First-principles data

r2SCAN, harmonic gives Li2CuVSe2S2 (Cmm2) a minimum optical phonon frequency at q = 0 (r2SCAN, imaginary given as negative) of 60 cm⁻¹, a r2SCAN frequency of the highest-lying Γ phonon before the LO-TO correction of 494 cm⁻¹, a lowest cell-doubling phonon frequency (r2SCAN, negative if imaginary) of 19 cm⁻¹, a wavenumber of the largest imaginary mode at the r²SCAN level (written as negative, 0 if absent) of 0 cm⁻¹, a r²SCAN maximum phonon frequency ω$_{max}$ of 494 cm⁻¹ and a r²SCAN mean phonon frequency of 231 cm⁻¹.